Computed values

crystal & symmetry & system & functional & remark & result \\
\hline
HfV3C2As2 & P3m1 & - & r2SCAN & - & second-order elastic constant C$_{11}$ 340 GPa; second-order elastic constant C$_{12}$ 115 GPa; second-order elastic constant C$_{13}$ 141 GPa; second-order elastic constant C$_{33}$ 362 GPa; second-order elastic constant C$_{44}$ 173 GPa; second-order elastic constant C$_{14}$ -9.6 GPa \\
chalcopyrite CdSiAs$_{2}$ & I$\bar{4}$2d, #122 & -1% biaxial strain in the (100) plane & PET-MAD-S 1.6 (machine-learned potential) & - & atomic volume 23.7 Å3/atom \\
rhombohedral MgAg$_{2}$Ga$_{2}$ & R$\bar{3}$m, #166 & - & r2SCAN & - & real part of the dielectric constant at a wavelength of 633 nm -12; imaginary relative permittivity (2nk) at 633 nm 26 \\
rhombohedral Y$_{2}$BiSb & R$\bar{3}$m, #166 & - & PBEsol + SOC & - & a-axis resistivity at 300 K 22 uOhm cm; c-axis resistivity at 300 K 22 uOhm cm \\
tetragonal HfZrRh & P4/nmm, #129 & - & r2SCAN & - & average Rh Bader charge -1.64 e \\
monoclinic Cs$_{4}$Pt$_{2}$S$_{2}$TeSe & Cm, #8 & - & PET-OMAD-S (machine-learned potential) & - & E$_{f}$ -0.90 eV per atom \\
trigonal PbI$_{2}$ & P3m1, #156 & nanosheet, 2 layers & r²SCAN+rVV10 & - & energy of cleavage 0.19 J m-2 \\
hexagonal Hf$_{3}$PtAl$_{3}$Si$_{2}$ & P$\bar{6}$2m, #189 & - & SCAN+rVV10 & - & density of electronic states g(E) within roughly 0.2 eV on either side of the Fermi level 0.701 states/eV per atom \\
CsCl-type PbS & - & conduction-band electrons & r²SCAN + SOC & The undoped crystal's own electrons and holes change the coefficient by 10 μV/K or more up to 10²¹ per cm³ at 300 K, up to 10²¹ at 600 K and up to 10²¹ at 900 K, and the second set's often at heavier doping and lower temperature too. Those values, of which some even have their sign reversed, hang on the overlap, and on giving electrons and holes the same relaxation time. r2SCAN can close a real gap. HSE06 gives these bands no gap & Seebeck coefficient S at T = 900 K and doping concentration 1e+18 cm⁻³ 81 μV K⁻¹; Seebeck coefficient S at T = 900 K and doping concentration 1e+19 cm⁻³ 81 μV K⁻¹; Seebeck coefficient S at T = 900 K and doping concentration 1e+20 cm⁻³ 79 μV K⁻¹; Seebeck coefficient S at T = 900 K and doping concentration 1e+21 cm⁻³ 31 μV K⁻¹ \\
β-FeB & - & - & r2SCAN & - & V$_{zz}$ at the Fe nucleus -3.12 ×10²¹ V/m²; electric field gradient asymmetry η at the iron nucleus 0.23; V$_{zz}$ at the B nucleus 0.27 ×10²¹ V/m²; electric field gradient asymmetry η at the boron nucleus 0.68; absolute value of eQV_zz/h at the boron nucleus 0.264 MHz; frequency of the uppermost B NQR line 0.142 MHz \\
zinc-blende MgSe & - & (211) slab, a half-occupied layer of MgSe termination above MgSe, from the bulk band edges & HSE06 & - & surface ionization potential (IP) 7.48 eV \\
tetragonal Pd$_{5}$SnSi & P4/mmm, #123 & - & r2SCAN & - & L* (CIELAB colour) 82; CIELAB a* -1; b* coordinate in CIELAB colour space 3; chroma C* 4 \\
LiLa2AuO2S2 & P-4m2 & - & MACE-MPA-0+D3(BJ) (machine-learned potential) & - & bulk modulus B$_{0}$ 84 GPa \\
cubic Ba$_{3}$TeO$_{6}$ & Fm$\bar{3}$m, #225 & - & r2SCAN & - & electron occupation of the 2p subshell per oxygen atom 5.2; centre of gravity of the occupied O 2p states with respect to the top of the valence band -1.66 eV \\
Pd(111) on BaO-ended BaTiO3(001) (cubic perovskite structure) & - & - & r²SCAN+rVV10 & this method failed a lab check: a work of adhesion's change between two substrates & ideal work of separation 0.85 J m-2; min(W$_{sep}$, 2γ_metal) 0.85 J m-2; Young–Dupré contact angle 123 ° \\
D024 HfPt$_{3}$ & P6$_{3}$/mmc, #194 & - & r2SCAN & - & orbital-resolved DOS at E$_{F}$ for Hf 5d (eV⁻¹ per Hf atom) 0.046; orbital-resolved DOS at E$_{F}$ for Pt 5d (eV⁻¹ per Pt atom) 0.059 \\
Ag2FeGeS4 & I-42m & - & r2SCAN & - & electron occupation of the 4p subshell per germanium atom 2.1; electron occupation of the 3p subshell per sulfur atom 4.8; centre of gravity of the occupied S 3p states with respect to the top of the valence band -3.70 eV \\
hexagonal Li$_{3}$N(10$\bar{1}$0)/tetragonal SrBr$_{2}$(100) stack & - & - & r²SCAN+rVV10 with HSE06 band edges & - & ΔE$_{v}$ (Li$_{3}$N relative to SrBr$_{2}$) 3.81 eV; ΔE$_{c}$ (Li$_{3}$N relative to SrBr$_{2}$) 0.30 eV \\
orthorhombic CuNiSbS$_{3}$ & P2$_{1}$2$_{1}$2$_{1}$, #19 & Sb vacancy defect, in the growth that favours it most & r²SCAN with HSE06 band edges & - & E$_{form}$ at the VBM (q = +1) 1.86 eV; E$_{form}$ at the VBM (q = 0) 2.56 eV; E$_{form}$ at the VBM (q = -1) 2.63 eV; E$_{form}$ at the VBM (q = -2) 3.31 eV; E$_{form}$ at the VBM (q = -3) 4.42 eV \\
orthorhombic CuAu$_{3}$Al & Cmcm, #63 & - & r2SCAN & - & second-order elastic constant C$_{11}$ 199 GPa; second-order elastic constant C$_{12}$ 143 GPa; second-order elastic constant C$_{13}$ 110 GPa; second-order elastic constant C$_{22}$ 156 GPa; second-order elastic constant C$_{23}$ 147 GPa; second-order elastic constant C$_{33}$ 197 GPa \\
monoclinic CdMn$_{2}$Br$_{6}$ & C2/m, #12 & - & r²SCAN+U+rVV10 & - & theoretical energy gap 3.39 eV \\
α-Mg$_{2}$V$_{2}$O$_{7}$ & P2$_{1}$/c, #14 & antisite vanadium on the Mg sublattice, site 4e at 0.15 0.12 0.46 & r²SCAN with HSE06 band edges & - & no. of unpaired e⁻ (charge +3) 0.00; no. of unpaired e⁻ (charge +2) 1; no. of unpaired e⁻ (charge +1) 2; no. of unpaired e⁻ (charge 0) 3; no. of unpaired e⁻ (charge -2) 3 \\
KZn₂PuCl₈ & R-3, No. 148 & - & r²SCAN+rVV10 & - & atomic volume 26.5 Å3/atom \\
orthorhombic Ba$_{2}$PdCuSn$_{4}$ & Amm2, #38 & - & r2SCAN & - & electron occupation of the 5s subshell per tin atom 1.6; normalized first moment of the occupied Sn 5s projected density of states about E$_{F}$ -7.17 eV; electron occupation of the 5p subshell per tin atom 3.1; normalized first moment of the occupied Sn 5p projected density of states about E$_{F}$ -2.26 eV \\
hexagonal SnC & P6$_{3}$mc, #186 & +1.6% uniaxial strain along [11-20], other dimensions held & PBEsol & - & electron effective mass m* 0.08 mₑ \\
tetragonal Ti$_{5}$Ru$_{4}$Zn & P4/mmm, #123 & - & r2SCAN & - & unscreened Drude plasma frequency ħω_p 2.78 eV; lowest unscreened intraband plasma energy over electric-field directions 2.02 eV; lowest plasmon energy 11.97 eV; fraction of incident sunlight absorbed by an opaque specimen 44 %; daylight transmission at 10 nm thickness 12 %; bandwidth of hyperbolic dispersion 0.00 eV \\
orthorhombic YWC$_{2}$ & Pnma, #62 & - & r²SCAN + SOC & The undoped crystal's own electrons and holes change the coefficient by 10 μV/K or more up to 10²¹ per cm³ at 300 K, up to 10²¹ at 600 K and up to 10²¹ at 900 K, and the second set's often at heavier doping and lower temperature too. Those values, of which some even have their sign reversed, hang on the overlap, and on giving electrons and holes the same relaxation time. r2SCAN can close a real gap. HSE06 gives these bands no gap & undoped c-axis Seebeck coefficient at 300 K -11 μV K⁻¹; undoped c-axis Seebeck coefficient at 600 K -23 μV K⁻¹ \\
Rb2MnU3O11 & R-3c & - & r²SCAN+U & - & electron occupation of the 5f subshell per uranium atom 2.4; centre of gravity of the occupied U 5f states with respect to the top of the valence band -2.35 eV; electron occupation of the 2p subshell per oxygen atom 4.6; centre of gravity of the occupied O 2p states with respect to the top of the valence band -2.69 eV \\
CsCo4Cl8 & P3 & - & r²SCAN+U+rVV10 & - & magnetic moment 0.38 μB per atom \\
tetragonal PaC$_{2}$ & I4/mmm, #139 & (001) slab, C termination above Pa & r2SCAN & - & surface energy σ 1.71 J m-2 \\
monoclinic C$_{13}$H$_{13}$NO$_{3}$S & P2$_{1}$, #4 & - & r²SCAN+rVV10 & - & d$_{NN}$(H–N) 1.02 Å; d$_{NN}$(C–H) 1.08 Å; d$_{NN}$(C–O) 1.38 Å; C–C nearest-neighbor distance 1.39 Å; d$_{NN}$(O–S) 1.44 Å \\
Fm-3m NdS(100) on Ccce AuSn4(010) & - & - & r²SCAN+rVV10 & - & ideal work of separation 1.26 J m-2; minimum atom–atom distance between film and substrate 3.21 Å; work function of NdS minus that of AuSn$_{4}$ -2.06 eV \\